DFT results

r²SCAN run on BiSiBO5 in P31 finished: unit cell volume (24 atoms) = 266.9 Å³, volume per atom = 11.12 Å³
GGA-PBEsol run on SrRhP in P6_3/mmc finished: unit cell volume = 125.4 Å³, number of formula units Z = 2